| Crystal | Symmetry | Theory | Result |
|---|---|---|---|
| HfRh4In2Si | P4/mmm | r²SCAN+SOC | unit-cell volume 125.1 Å³; number of formula units Z 1; volume per atom 15.63 Å³ |
| TiZnH6 | Fm-3m, No. 225 | r2SCAN | unit-cell volume (Z = 4) 357.8 Å³ |
| PtFeSrP2 | I-4m2, No. 119 | vdW-DF3-opt2 | unit-cell volume (10 atoms) 176.7 Å³ |
| SnNiLi | R-3m, No. 166 | PBEsol | unit-cell volume (hexagonal axes, Z = 6) 303.1 Å³ |
| BeTe | F-43m | PBE | unit-cell volume (Z = 4) 182.2 Å³ |
| C11b Zr2Cu | - | r2SCAN | unit-cell volume 115.8 Å³; number of formula units Z 2; volume per atom 19.30 Å³ |
| FeCoRbF7 | P4mm, No. 99 | r2SCAN | unit-cell volume 150.6 Å³; number of atoms in the cell 10 |
| full-Heusler Co2FeGe | - | PBEsol | unit-cell volume (16 atoms) 180.2 Å³ |
| C6Cl6 | P21/c | HSE06+D3 | unit-cell volume (24 atoms) 497.3 Å³; volume per atom 20.72 Å³ |
| Be2CaO3 | Aea2, No. 41 | r2SCAN | unit-cell volume 219.4 Å³; number of atoms in the cell 24; volume per atom 9.140 Å³ |
| Fe2YGe2 | I4/mmm, No. 139 | MACE-MPA-0 (machine-learned potential) | unit-cell volume 159.9 Å³; number of formula units Z 2 |
| ZrY2As3 | I4/mmm, No. 139 | N12 | unit-cell volume 259.8 Å³; number of atoms in the cell 12 |
| Lu31CaLiO46 | P1, No. 1 | r2SCAN | unit-cell volume (Z = 1) 1119 Å³; volume per atom 14.17 Å³ |
| Sr2ScNbO6 | Fm-3m | SCAN+rVV10 | unit-cell volume (Z = 4) 527.3 Å³ |
| Sn4Ge4SeSTe6 | Pm, No. 6 | r2SCAN | unit-cell volume 464.1 Å³; number of atoms in the cell 16 |
| CaSrSiSe2S2 | Pnma, No. 62 | r2SCAN | unit-cell volume (28 atoms) 796.9 Å³ |
| BiLiS2 | I41/amd, No. 141 | r²SCAN+rVV10 | unit-cell volume (Z = 4) 340.8 Å³; volume per atom 21.30 Å³ |
| W12Zn11PbO48 | C2, No. 5 | r²SCANh | unit-cell volume 1611 Å³; number of formula units Z 2; volume per atom 11.19 Å³ |
| CdSn2ZnO4 | Imm2 | rev-vdW-DF2 | unit-cell volume 273.7 Å³; number of formula units Z 2 |
| BiSb3O2S4 | Cm, No. 8 | PBEsol | unit-cell volume 427.2 Å³; number of formula units Z 2 |
| Lu2Al3P3S3 | Pmm2 | N12 | unit-cell volume 266.2 Å³; number of atoms in the cell 11 |
| PtMn2Zn37Te40 | Pm, No. 6 | r²SCAN+rVV10 | unit-cell volume (80 atoms) 2258 Å³ |
| C2N2Te4 | P21/c | PET-MAD-S 1.6+D3(BJ) (machine-learned potential) | unit-cell volume 930.5 Å³; number of atoms in the cell 32 |
| Pt6CoFe5 | Immm, No. 71 | EAM (force field) | unit-cell volume (24 atoms) 308.2 Å³ |
| CoCs2SiO5 | R3m, No. 160 | r²SCAN+U | unit-cell volume (hexagonal axes, 27 atoms) 596.2 Å³; volume per atom 22.08 Å³ |
| NaNbB4 | P6/mmm | r2SCAN | unit-cell volume 61.86 Å³; number of formula units Z 1; volume per atom 10.31 Å³ |
| AlCo6 | R-3, No. 148 | PBEsol | unit-cell volume (hexagonal axes, Z = 3) 228.8 Å³ |
| Rh4ScY3Te4 | P-43m, No. 215 | r2SCAN | unit-cell volume (Z = 1) 268.6 Å³ |
| CaF2-type platinum dialuminide | - | r2SCAN | unit-cell volume (Z = 4) 205.5 Å³ |
| MoTiSe4 | P-3m1, No. 164 | rev-vdW-DF2 | unit-cell volume (Z = 1) 124.0 Å³ |
| AlRu3Ta2 | P4/mmm, No. 123 | r2SCAN | unit-cell volume (6 atoms) 89.64 Å³ |
| CuPtMg4 | I422, No. 97 | PET-MAD-S 1.6 (machine-learned potential) | unit-cell volume (Z = 2) 218.0 Å³ |